Computed values

We ran r²SCAN+rVV10 on BaHgS2 in Pmc21 and found that its average QTAIM charge of Ba is 1.50 e, its average QTAIM charge of Hg is 0.48 e and its average QTAIM charge of S is -0.99 e.
We ran r²SCAN+rVV10 on BeRb₄As₂ in R3̄m, No. 166 and found that its average QTAIM charge of Rb is 0.73 e, its average QTAIM charge of Be is 1.45 e and its average QTAIM charge of As is -2.18 e.
We ran r2SCAN on Zn₃RuLa in P2₁/m, No. 11 and found that its average QTAIM charge of La is 1.27 e, its average QTAIM charge of Ru is -0.85 e and its average QTAIM charge of Zn is -0.14 e.
When Ga₂AuMgSr in Imm2, No. 44 is calculated with r2SCAN, the average QTAIM charge of Sr is 1.39 e, the average QTAIM charge of Mg is 1.49 e, the average QTAIM charge of Au is -1.63 e and the average QTAIM charge of Ga is -0.63 e.
When NaLi5F6 in C2/m is calculated with r2SCAN, the average QTAIM charge of Na is 0.88 e, the average QTAIM charge of Li is 0.91 e and the average QTAIM charge of F is -0.91 e.
We ran r2SCAN on Al₄AgSr₃ in Pmmn, No. 59 and found that its average QTAIM charge of Sr is 1.32 e, its average QTAIM charge of Ag is -1.63 e and its average QTAIM charge of Al is -0.58 e.
When columbite Nb₂NiO₆ is calculated with r²SCAN+U, the average QTAIM charge of Ni is 1.42 e, the average QTAIM charge of Nb is 2.85 e and the average QTAIM charge of O is -1.19 e.
When In₂ZnAu₉ in P1̄, No. 2 is calculated with r2SCAN, the average QTAIM charge of Au is -0.27 e, the average QTAIM charge of Zn is 0.66 e and the average QTAIM charge of In is 0.90 e.
We ran r²SCAN+rVV10 on UGa₂SrCl₈ in P2/m, No. 10 and found that its average QTAIM charge of Sr is 1.65 e, its average QTAIM charge of Ga is 0.77 e, its average QTAIM charge of U is 2.39 e and its average QTAIM charge of Cl is -0.70 e.
When YCaBaSbO₆ in F4̄3m, No. 216 is calculated with r2SCAN, the average QTAIM charge of Ba is 1.58 e, the average QTAIM charge of Ca is 1.67 e, the average QTAIM charge of Y is 2.22 e, the average QTAIM charge of Sb is 3.09 e and the average QTAIM charge of O is -1.43 e.
We ran r2SCAN on ZnVAsO6 in P-31c and found that its average QTAIM charge of Zn is 1.47 e, its average QTAIM charge of V is 2.37 e, its average QTAIM charge of As is 2.90 e and its average QTAIM charge of O is -1.12 e.
When Ta2NiIr in P4/mmm is calculated with r2SCAN, the average QTAIM charge of Ta is 1.04 e, the average QTAIM charge of Ni is -0.50 e and the average QTAIM charge of Ir is -1.58 e.
We ran r2SCAN on Mn₄YP₂ in P4₂/mnm, No. 136 and found that its average QTAIM charge of Y is 1.67 e, its average QTAIM charge of Mn is 0.34 e and its average QTAIM charge of P is -1.52 e.
When Sn₁₀Rh₄Pr₅ in P4/mbm, No. 127 is calculated with r2SCAN, the average QTAIM charge of Pr is 1.48 e, the average QTAIM charge of Rh is -1.10 e and the average QTAIM charge of Sn is -0.30 e.
We ran r2SCAN on SrMgRhGe2 in I-4m2 and found that its average QTAIM charge of Sr is 1.37 e, its average QTAIM charge of Mg is 1.57 e, its average QTAIM charge of Rh is -0.94 e and its average QTAIM charge of Ge is -1.00 e.
We ran r2SCAN on GaPd₈Ca₃ in R3m, No. 160 and found that its average QTAIM charge of Ca is 1.39 e, its average QTAIM charge of Pd is -0.55 e and its average QTAIM charge of Ga is 0.25 e.
When LaRhPdIn in P-6m2 is calculated with r2SCAN, the average QTAIM charge of La is 1.51 e, the average QTAIM charge of Rh is -0.95 e, the average QTAIM charge of Pd is -0.83 e and the average QTAIM charge of In is 0.28 e.
We ran r2SCAN on BaSrSe₂O₆ in R3̄, No. 148 and found that its average QTAIM charge of Ba is 1.71 e, its average QTAIM charge of Sr is 1.66 e, its average QTAIM charge of Se is 1.97 e and its average QTAIM charge of O is -1.22 e.
When NH₄NiGa₂(PO₄)₃·2H₂O in C2/c, No. 15 is calculated with r²SCAN+U, the average QTAIM charge of N is -1.14 e, the average QTAIM charge of H is 0.57 e, the average QTAIM charge of Ni is 1.43 e, the average QTAIM charge of Ga is 2.09 e, the average QTAIM charge of P is 3.89 e and the average QTAIM charge of O is -1.48 e.
We ran r²SCAN+rVV10 on C₆H₈FeN₁₀O₂S₂ in C2/c, No. 15 and found that its average QTAIM charge of Fe is 1.70 e, its average QTAIM charge of C is 0.87 e, its average QTAIM charge of O is -1.26 e, its average QTAIM charge of N is -0.82 e, its average QTAIM charge of H is 0.41 e and its average QTAIM charge of S is 0.24 e.
When In₃Au₂Sr₃ in Cmcm, No. 63 is calculated with r2SCAN, the average QTAIM charge of Sr is 1.35 e, the average QTAIM charge of Au is -1.39 e and the average QTAIM charge of In is -0.42 e.
When Gd2Si2O7 in C2/m is calculated with r2SCAN, the average QTAIM charge of Gd is 2.24 e, the average QTAIM charge of Si is 3.33 e and the average QTAIM charge of O is -1.59 e.
We ran r2SCAN on Al₇Sr₂ in P3̄m1, No. 164 and found that its average QTAIM charge of Sr is 1.24 e and its average QTAIM charge of Al is -0.36 e.
When Sn₆Ir₄Ca in I4̄2m, No. 121 is calculated with r2SCAN, the average QTAIM charge of Ca is 1.44 e, the average QTAIM charge of Ir is -1.21 e and the average QTAIM charge of Sn is 0.57 e.
When Be₈Na₅RbO₁₁ in P1̄, No. 2 is calculated with r2SCAN, the average QTAIM charge of Rb is 0.83 e, the average QTAIM charge of Na is 0.88 e, the average QTAIM charge of Be is 1.74 e and the average QTAIM charge of O is -1.74 e.
We ran r²SCAN+rVV10 on Nb₄P₂S₂₁ in C2, No. 5 and found that its average QTAIM charge of Nb is 1.71 e, its average QTAIM charge of P is 1.58 e and its average QTAIM charge of S is -0.48 e.
When Ta₂Ca₄O₉ in P6₃/m, No. 176 is calculated with r2SCAN, the average QTAIM charge of Ca is 1.61 e, the average QTAIM charge of Ta is 2.91 e and the average QTAIM charge of O is -1.36 e.
We ran r2SCAN on Pd₂RuTa in P4/mmm, No. 123 and found that its average QTAIM charge of Ta is 1.52 e, its average QTAIM charge of Ru is -0.43 e and its average QTAIM charge of Pd is -0.54 e.
When VTl₃Na₃I₈ in R3̄m, No. 166 is calculated with r²SCAN+U+rVV10, the average QTAIM charge of Na is 0.86 e, the average QTAIM charge of Tl is 0.60 e, the average QTAIM charge of V is 1.25 e and the average QTAIM charge of I is -0.70 e.
We ran r²SCAN+rVV10 on Au₂Sr₂SbAs in P6̄m2, No. 187 and found that its average QTAIM charge of Sr is 1.46 e, its average QTAIM charge of Au is -0.81 e, its average QTAIM charge of Sb is -0.50 e and its average QTAIM charge of As is -0.81 e.
When RuCo₅ in Cm, No. 8 is calculated with r2SCAN, the average QTAIM charge of Co is 0.06 e and the average QTAIM charge of Ru is -0.29 e.
When BaPdAuIn in R3m is calculated with r2SCAN, the average QTAIM charge of Ba is 1.31 e, the average QTAIM charge of Pd is -0.74 e, the average QTAIM charge of Au is -0.93 e and the average QTAIM charge of In is 0.36 e.